First-principles data

KHg2RhBr8 in #2
functional: r2SCAN+rVV10
n(K 3p) per atom summed over filled states: 6.0
normalized first moment of the occupied K 3p projected density of states about the VBM: -12.42 eV
n(Hg 5d) per atom summed over filled states: 10
normalized first moment of the occupied Hg 5d projected density of states about the VBM: -5.94 eV
n(Rh 4d) per atom summed over filled states: 7.8
normalized first moment of the occupied Rh 4d projected density of states about the VBM: -2.05 eV

Ta2NiRu5B2 in #127
functional: DFT-r2SCAN
n(Ta 5d) per atom summed over filled states: 3.7
occupied Ta 5d band center relative to the Fermi level: -3.26 eV
n(Ni 3d) per atom summed over filled states: 8.6
occupied Ni 3d band center relative to the Fermi level: -2.25 eV
n(Ru 4d) per atom summed over filled states: 7.2
occupied Ru 4d band center relative to the Fermi level: -3.25 eV

La2Ag3Ga in #25
functional: DFT-r2SCAN
n(Ga 4s) per atom summed over filled states: 1.3
occupied Ga 4s band center relative to the Fermi level: -6.21 eV
n(Ga 4p) per atom summed over filled states: 2.3
occupied Ga 4p band center relative to the Fermi level: -1.80 eV

Ti4AuInN2 in P-6m2
functional: DFT-r2SCAN
n(Ti 3d) per atom summed over filled states: 2.7
occupied Ti 3d band center relative to the Fermi level: -2.55 eV
n(Au 5d) per atom summed over filled states: 9.6
occupied Au 5d band center relative to the Fermi level: -4.84 eV
n(In 5s) per atom summed over filled states: 1.1
occupied In 5s band center relative to the Fermi level: -5.96 eV

AuBiSb in P213
functional: r2SCAN+rVV10
n(Au 5d) per atom summed over filled states: 9.5
occupied Au 5d band center relative to the Fermi level: -5.27 eV
n(Bi 6s) per atom summed over filled states: 1.9
occupied Bi 6s band center relative to the Fermi level: -11.04 eV
n(Bi 6p) per atom summed over filled states: 3.2
occupied Bi 6p band center relative to the Fermi level: -3.11 eV

CrMn5Co6 in #71
functional: DFT-r2SCAN
n(Cr 3d) per atom summed over filled states: 5.1
occupied Cr 3d band center relative to the Fermi level: -3.08 eV
n(Mn 3d) per atom summed over filled states: 5.8
occupied Mn 3d band center relative to the Fermi level: -2.18 eV
n(Co 3d) per atom summed over filled states: 7.8
occupied Co 3d band center relative to the Fermi level: -2.14 eV

NaHSO4·H2O in Cc
functional: DFT-r2SCAN
n(H 1s) per atom summed over filled states: 0.4
normalized first moment of the occupied H 1s projected density of states about the VBM: -6.59 eV
n(S 3p) per atom summed over filled states: 1.3
normalized first moment of the occupied S 3p projected density of states about the VBM: -5.97 eV
n(O 2p) per atom summed over filled states: 4.9
normalized first moment of the occupied O 2p projected density of states about the VBM: -2.78 eV

Co4PdPt5 in #123
functional: DFT-r2SCAN
n(Co 3d) per atom summed over filled states: 7.6
occupied Co 3d band center relative to the Fermi level: -2.76 eV
n(Pd 4d) per atom summed over filled states: 9.3
occupied Pd 4d band center relative to the Fermi level: -2.68 eV
n(Pt 5d) per atom summed over filled states: 9.0
occupied Pt 5d band center relative to the Fermi level: -3.66 eV

SrPt2SbAs in P4/nmm
functional: DFT-r2SCAN
n(As 4s) per atom summed over filled states: 1.8
occupied As 4s band center relative to the Fermi level: -11.34 eV
n(As 4p) per atom summed over filled states: 3.7
occupied As 4p band center relative to the Fermi level: -3.96 eV

Ba2AgO in P21/c
functional: r2SCAN+rVV10
n(Ba 5p) per atom summed over filled states: 5.9
occupied Ba 5p band center relative to the Fermi level: -14.06 eV
n(Ag 4d) per atom summed over filled states: 9.9
occupied Ag 4d band center relative to the Fermi level: -4.83 eV
n(O 2p) per atom summed over filled states: 5.3
occupied O 2p band center relative to the Fermi level: -3.83 eV

La3Pt2Ge4 in #12
functional: DFT-r2SCAN
n(Ge 4s) per atom summed over filled states: 1.4
occupied Ge 4s band center relative to the Fermi level: -8.71 eV
n(Ge 4p) per atom summed over filled states: 2.8
occupied Ge 4p band center relative to the Fermi level: -2.91 eV

Cs4KCuO2S in #123
functional: r2SCAN+rVV10
n(Cs 5p) per atom summed over filled states: 5.9
normalized first moment of the occupied Cs 5p projected density of states about the VBM: -9.34 eV
n(K 3p) per atom summed over filled states: 5.9
normalized first moment of the occupied K 3p projected density of states about the VBM: -15.14 eV
n(Cu 3d) per atom summed over filled states: 9.5
normalized first moment of the occupied Cu 3d projected density of states about the VBM: -1.97 eV